DFT results

r2SCAN+U predicts that a chemically disordered alloy of GdTixAl1−xO3 (x = 0.25) (Pnma) has an alloy formation energy relative to the end members of 16.0 meV/atom, an Ω (regular solution model) of 0.427 eV per shared site, a net spin moment m_s of 1.35 μB/atom, a D_calc of 7.31 g/cm³ and a relative volume deviation from Vegard's law of 0.5 %.
DFT (r2SCAN) gives BaBAsO5 (P3121) a D_calc of 4.57 g/cm³, an energy above the lowest-energy combination of other phases of -22 meV/atom and an atomization energy per atom of 5.56 eV atom⁻¹.